## Be6 Os7 U4 [Im3̄m]
DFT (r2SCAN) results
bulk modulus: 195 GPa

## Cu8 Mg3 Y1 [R3m]
DFT (r2SCAN) results
field gradient Vzz (Y): -2.21 ×10²¹ V/m²
field gradient's asymmetry (Y): 0.00

## Pd2 Sn1 Te1 [P2₁/c]
DFT (r2SCAN) results
resistivity times mean free path along worst axis: 36.8 ×10⁻¹⁶ Ω m²

## In0.0625Al0.875Ga0.0625Sb–InSb0.375As0.625 heterointerface, (001) orientation, at the in-plane lattice constant of InSb0.375As0.625
HSE06+SOC results
remark: a layer has next to no gap
electron barrier from the first layer into the second: -1.28 eV
hole barrier from the first layer into the second: -0.0689 eV
calculated first layer's gap: 1.35 eV
calculated second layer's gap: 0.00490 eV

## Ba2 Co2 F11 [P3₂]
r2SCAN+U results
elastic constant (C11): 27.1 GPa
elastic constant (C12): 1.6 GPa
elastic constant (C13): 6.5 GPa
elastic constant (C33): 62.6 GPa
elastic constant (C44): 14.6 GPa
elastic constant (C14): 0.5 GPa

## P2 Pd1 S6 [C2]
r2SCAN+rVV10 results
hole mass (along b): 1.0 m_e
hole mass (along a): 1.2 m_e
hole mass (normal to the ab plane): 6.4 m_e

## USnTe4 [Cmc21]
r2SCAN+rVV10 results
energy above hull: 25 meV/atom
cohesive energy: 3.86 eV/atom
density: 7.35 g/cm³
formation energy with spin-orbit coupling: -0.609 eV/atom

## Ca1 F10 Mn2 [C2]
r2SCAN+U results
density: 3.01 g/cm³

## Ti3Cu3Ga2 [Pmmm]
DFT (r2SCAN) results
width of hyperbolic range: 0.00 eV
mean interband ε2 from 800 to 2500 nm: 33

## In3 Pu1 [Pm3̄m], (110) facet, outermost layer half a plane of PuIn, subsurface 2 In
DFT (r2SCAN) results
surface energy: 1.1 J/m²

## Li2MgNb4O8 [R-3m]
hybrid DFT (HSE06) results
calculated band gap: 2.2 eV

## Pd16 S7 [I4̄3m], point defect Vac_Pd⁰, site 8c at 0.12 0.12 0.12, Pd-rich
DFT (r2SCAN) results
unrelaxed formation energy: 0.54 eV
change of net moment: 0.0 μB

## Ga1 O5 Sr1 U1 [C2/c]
r2SCAN+U results
quadrupole coupling size (Ga): 12.5 MHz
highest NQR line (Ga): 6.41 MHz

## Pb1 S3 [P2₁/m]
r2SCAN+rVV10 and r2SCAN results
electron Frohlich coupling: 0.575
electron polaron binding: 13 meV
electron polaron mass: 0.24 m_e
hole Frohlich coupling: 0.704
hole polaron binding: 16 meV
hole polaron mass: 0.31 m_e

## F-43m BAs(111)B on F-43m BeS(111)A, fit 4
r2SCAN+rVV10 with HSE06 band edges results
valence offset (film less substrate): 2.02 eV
conduction offset (film less substrate): -0.308 eV

## Ca2 Pd3 Sb1 [R3̄m]
DFT (r2SCAN) results
states at the Fermi level: 0.41 per eV per atom

## cubic BAs [F-43m]
r2SCAN+rVV10 results
binding energy of a hydrogen-like donor: 51.8 meV
orbital radius of a hydrogen-like donor: 14.5 Å
static permittivity that screens a point charge: 9.4

## defect chalcopyrite HgAl₂Se₄
DFT (r2SCAN) results
remark: signs depend on the cell's orientation
Pockels coefficient (r41): -5.48 pm/V
Pockels coefficient (r63): -5.02 pm/V
Pockels coefficient (r51): 1.07 pm/V
Pockels coefficient (r13): 0.72 pm/V

## F6 Fe1 Pb1 Tl1 [P3]
r2SCAN+U results
field gradient Vzz (Tl): -0.72 ×10²¹ V/m²
field gradient's asymmetry (Tl): 0.00
field gradient Vzz (Pb): -9.02 ×10²¹ V/m²
field gradient's asymmetry (Pb): 0.00
field gradient Vzz (Fe): 2.60 ×10²¹ V/m²
field gradient's asymmetry (Fe): 0.00

## Al2 Mg3 N4 [P3̄m1]
GW (G0W0@r2SCAN) results
calculated band gap: 3.6 eV

## Fe1 O3 Rh1 [P6₃/mmc]
r2SCAN+U results
volume: 11 Å³ per atom

## Pb4TiO6 [Cc], holes
HSE06+SOC results
highest power factor over relaxation time (300 K): 12 ×10¹⁰ W/(m K² s)

## As1 Bi3 S3 Te3 [Pm]
rVV10 results
lowest optical phonon at the zone centre (negative if imaginary): -130.2 cm⁻¹

## H2 Na2 Pd1 [I4/mmm], n-type conduction
HSE06+SOC results
Seebeck coefficient at 900 K (doping 1e+18 per cm³): -59 μV/K
Seebeck coefficient at 900 K (doping 1e+19 per cm³): -60 μV/K
Seebeck coefficient at 900 K (doping 1e+20 per cm³): -66 μV/K
Seebeck coefficient at 900 K (doping 1e+21 per cm³): -57 μV/K

## B2 Mg1 Ni3 [P6₄22], Cu at infinite dilution
DFT (r2SCAN) results
remark: it replaces Ni
heat of solution at saturation: 0.07 eV
change of volume: 1.5 Å³ per solute atom

## Sb1 Sc1 Sr1 [P4/nmm], (100) facet, 9.0 Å film
DFT (PBEsol) results
surface energy: 0.8 J/m²

## Mg1 Pt1 Zr1 [Pnma]
DFT (r2SCAN) results
quadrupole coupling size (Zr): 9.64 MHz
highest NQR line (Zr): 2.85 MHz

## MnO(100) (Fm3̄m) with a TbTe(100) (Fm3̄m) overlayer
r2SCAN+rVV10 results
shortest distance across: 2.38 Å
interface dipole: 1.11 eV

## F6 Mo1 Sr1 [P312]
r2SCAN+U results
effective density of valence states at 300 K: 2.1e+21 per cm³
distance to the next valence band of its spin: 0.00 eV

## ScRh2Cu [P4/mmm]
DFT (r2SCAN) results
bulk modulus: 175 GPa

## C₈H₁₆N₂O₁₂Se₂V₂ [P1̄]
r2SCAN+rVV10 results
shear modulus: 11.5 GPa
Young's modulus: 30.1 GPa
Poisson ratio: 0.31
density: 2.41 g/cm³
hydrostatic bulk modulus: 23.3 GPa
universal anisotropy index: 3.3

## monolayer ZrS2 on Ru(0001)
r2SCAN+rVV10 results
remark: the sheet didn't stay whole
unrelaxed work of separation: 2.389 J/m²
spacing: 2.096 Å
work function of the contact: 5.147 eV
change of vacuum level on adding the sheet: 0.089 eV